Simulation summary

With r2SCAN, we obtain for Gd2PdGe2 (C2/m) a unit cell volume (20 atoms) of 426.4 Å³.
With r2SCAN, we obtain for Gd3AlO (Pm-3m) a unit cell volume of 109.3 Å³, a number of formula units Z of 1 and a volume per atom of 21.86 Å³.
With r2SCAN, we obtain for Fe3Pt2Al (P2/m) a unit cell volume of 81.12 Å³ and a number of formula units Z of 1.
With SCAN+rVV10, we obtain for WNbSeTe3 (P3m1) a unit cell volume of 296.5 Å³ and a number of formula units Z of 2.
With PET-MAD-S 1.6 (machine-learned potential), we obtain for K2SnGeCl6 (Pm) a unit cell volume of 303.7 Å³ and a number of atoms in the cell of 10.
With SevenNet-l3i5 (machine-learned potential), we obtain for ordered Mg1.5Zn0.5Au (Cmmm) a unit cell volume (12 atoms) of 216.8 Å³.
Calculations on Ga2AlAs3 (P3m1) with GFN1-xTB (tight binding) yield a unit cell volume (12 atoms) of 278.5 Å³.
Calculations on GePb2Si2C4Sn (P1) with HSE06 yield a unit cell volume of 159.7 Å³ and a number of atoms in the cell of 10.
With LDA, we obtain for AsSeCl (P3m1) a unit cell volume of 67.68 Å³ and a number of atoms in the cell of 3.
Calculations on Ta3Ga (Cmcm) with r2SCAN yield a unit cell volume (16 atoms) of 274.3 Å³.
With r2SCAN, we obtain for NbMoO5 (P-1) a unit cell volume (14 atoms) of 188.9 Å³ and a volume per atom of 13.49 Å³.
With r2SCAN, we obtain for EuGa2Te4 (Cccm) a unit cell volume of 920.4 Å³ and a number of atoms in the cell of 28.
Calculations on Na2O (disodium oxide) (Fm-3m) with PBEsol yield a unit cell volume of 170.0 Å³ and a number of atoms in the cell of 12.
Calculations on Hf2Si (dihafnium silicide) (I4/mcm) with r2SCAN+rVV10 yield a unit cell volume (Z = 4) of 220.6 Å³.
With r2SCAN+rVV10, we obtain for In2SiS5 (Pc) a unit cell volume (Z = 8) of 1571 Å³ and a volume per atom of 24.55 Å³.
With PET-OMAD-S (machine-learned potential), we obtain for ordered Ga0.5Al1.5O3 (Pm) a unit cell volume of 94.74 Å³, a number of atoms in the cell of 10 and a volume per atom of 9.474 Å³.
With PET-OMat-S (machine-learned potential), we obtain for In7PAs5Sb (R3m) a unit cell volume (hexagonal axes, Z = 3) of 1266 Å³ and a volume per atom of 30.13 Å³.
With PBE+D3(BJ), we obtain for SrCaH4 (Pmn21) a unit cell volume of 156.4 Å³ and a number of formula units Z of 2.
With r2SCAN+SOC, we obtain for PdNiSn4 (P4/mmm) a unit cell volume of 128.7 Å³ and a number of formula units Z of 1.
Calculations on ZrCuGe2 (P4/nmm) with rev-vdW-DF2 yield a unit cell volume of 135.5 Å³ and a number of formula units Z of 2.
Calculations on CaSiF6 (calcium fluorosilicate) (R-3) with r2SCAN yield a unit cell volume (hexagonal axes, 24 atoms) of 324.0 Å³.
With PBEsol, we obtain for L12 Ni3Ge (Pm-3m) a unit cell volume of 43.80 Å³, a number of formula units Z of 1 and a volume per atom of 10.95 Å³.
Calculations on InGaAl4Sb4As2 (Cm) with PET-OMAD-S (machine-learned potential) yield a unit cell volume (24 atoms) of 665.9 Å³ and a volume per atom of 27.75 Å³.
Calculations on fcc tin with LDA yield a unit cell volume of 103.8 Å³ and a number of atoms in the cell of 4.